PrAcI6 [P-6] / PBEsol, quasi-harmonic to first order, at constant pressure / PBEsol specific heat at constant pressure at 300 K: 201.6 J/(mol K)
yttrium palladium germanide (YPdGe) [Imm2] / PBEsol, quasi-harmonic to first order, at constant pressure, with the electrons' part, if any / PBEsol specific heat at constant pressure at 300 K: 74.1 J/(mol K)
β-HgS [F-43m] / PBEsol, quasi-harmonic to first order, at constant pressure, with the electrons' part, if any / PBEsol specific heat at constant pressure at 300 K: 47.2 J/(mol K); vs lab value: heat capacity 48.8 J/(mol K) (sphalerite, 300 K)
Ga2Al4Si5P5 [R3m] / PBEsol, quasi-harmonic to first order, at constant pressure, with the electrons' part, if any / PBEsol specific heat at constant pressure at 300 K: 339 J/(mol K)
uranium zirconium carbide (U4ZrC3) [R-3m] / PBEsol, quasi-harmonic to first order, at constant pressure, with the electrons' part, if any / PBEsol specific heat at constant pressure at 300 K: 180.0 J/(mol K)
rhodium telluride (Rh2Te3) [R-3c] / PBEsol, quasi-harmonic to first order, at constant pressure / PBEsol specific heat at constant pressure at 300 K: 122.0 J/(mol K)
ScTh2PSe4 [C2/c] / PBEsol, quasi-harmonic to first order, at constant pressure / PBEsol specific heat at constant pressure at 300 K: 192.0 J/(mol K)
LaB2C2 [I4/mcm] / PBEsol, quasi-harmonic to first order, at constant pressure / PBEsol specific heat at constant pressure at 300 K: 73.5 J/(mol K)
lanthanum nickel phosphide (LaNi5P3) [Cmcm] / PBEsol, quasi-harmonic to first order, at constant pressure, with the electrons' part, if any / PBEsol specific heat at constant pressure at 300 K: 208.8 J/(mol K)
CuGe2P2 [I41/amd] / PBEsol, quasi-harmonic to first order, at constant pressure, with the electrons' part, if any / PBEsol specific heat at constant pressure at 300 K: 113.0 J/(mol K)
cesium mercury bismuth fluoride (Cs6HgBiF2) [Fm-3m] / PBEsol, quasi-harmonic to first order, at constant pressure / PBEsol specific heat at constant pressure at 300 K: 266 J/(mol K)
PbSb2O6-type SrSb2O6 / PBEsol, quasi-harmonic to first order, at constant pressure / PBEsol specific heat at constant pressure at 300 K: 171.0 J/(mol K)